Calculations on tetragonal Ir4FeSr2Ge3 (P-4m2, #115) with PET-OMat-S (machine-learned potential) yield a unit cell volume (10 atoms) of 189.0 Å³ and a volume per atom of 18.90 Å³.

With SOGGA11, we obtain for rhombohedral CrCoCl6 (R-3, #148) a cell volume (hexagonal axes, 24 atoms) of 579.8 Å³ and a volume per atom of 24.16 Å³.

Calculations on triclinic C18H12Fe2O7S (P-1, #2) with r2SCAN+rVV10 yield a unit cell volume (Z = 2) of 859.2 Å³ and a volume per atom of 10.74 Å³.

With r²SCAN, we obtain for tetragonal SnMg4Sr2Ge3 (P-4m2, #115) a conventional cell volume of 244.1 Å³ and a number of formula units Z of 1.

Calculations on hexagonal Ga17Nb36C18As (P-6m2, #187) with r²SCAN yield a unit-cell volume of 1040 Å³ and a number of atoms in the cell of 72.

Calculations on cubic calcium fluoride (Fm-3m, #225) with r2SCAN+D3(BJ) yield a cell volume of 158.4 Å³ and a number of atoms in the cell of 12.

With r²SCAN, we obtain for PuNi3-type Ir3Y a cell volume (hexagonal axes, 36 atoms) of 631.8 Å³.

With rev-vdW-DF2, we obtain for orthorhombic germanium disulfide (Ibam, #72) a volume of the unit cell (Z = 4) of 310.1 Å³.

Calculations on Ba3Sc2O6 (I4/mmm) with HSE06 yield a unit-cell volume of 366.7 Å³, a number of atoms in the cell of 22 and a volume per atom of 16.67 Å³.

With MACE-MPA-0 (machine-learned potential), we obtain for WRu (Cmmm) a unit cell volume of 120.7 Å³ and a number of atoms in the cell of 8.

With HSE06, we obtain for tetragonal Ga4Ta2Sc (I4/mmm, #139) a cell volume V (14 atoms) of 241.1 Å³.

With r²SCAN, we obtain for hexagonal Ga2Au2HfLa (P-6m2, #187) a unit cell volume of 125.7 Å³ and a number of atoms in the cell of 6.

With PBE, we obtain for orthorhombic VNa3B6O13 (P212121, #19) (remark: it relaxed far from the starting structure) a unit cell volume (92 atoms) of 1035 Å³.

Calculations on orthorhombic Cu6Co3TiZr2 (Fmmm, #69) with EAM (force field) (remark: doubtful: it relaxed to a cell whose proportions differ from the given one's by over 8%) yield a cell volume V of 638.4 Å³ and a number of formula units Z of 4.

Calculations on Pb6GeSn5 (P3m1) with PET-MAD-S 1.6 (machine-learned potential) yield a unit cell volume (12 atoms) of 448.3 Å³.

Calculations on monoclinic Ta2Ba2S7 (C2/m, #12) with r2SCAN+rVV10 yield a unit cell volume of 706.6 Å³ and a number of formula units Z of 2.

Calculations on trigonal BeMgSiC2 (P3m1, #156) with r²SCAN yield a unit cell volume (5 atoms) of 47.40 Å³.

With r²SCAN, we obtain for ScBi (P63/mmc) a unit-cell volume of 110.6 Å³ and a number of atoms in the cell of 4.

With PBE, we obtain for InAgTi2O6 (I-42m) a volume of the unit cell (Z = 2) of 228.1 Å³.

With HSE06, we obtain for tetragonal SnRb2Br5Cl (I4mm, #107) a unit cell volume of 632.8 Å³, a number of atoms in the cell of 18 and a volume per atom of 35.16 Å³.

With MACE-MPA-0 (machine-learned potential), we obtain for TiZrZn2 (Fm-3m) a unit-cell volume of 273.4 Å³ and a number of formula units Z of 4.

Calculations on rhombohedral CrSi12As6 (R-3, #148) with r²SCAN yield a cell volume (hexagonal axes, 57 atoms) of 1253 Å³ and a volume per atom of 21.99 Å³.

Calculations on cubic Co3V (Fm-3m, #225) with r²SCAN yield a unit cell volume (Z = 4) of 183.2 Å³.

Calculations on cubic TaRaO3 (Pm-3m, #221) with r²SCAN yield a volume of the unit cell of 70.70 Å³ and a number of formula units Z of 1.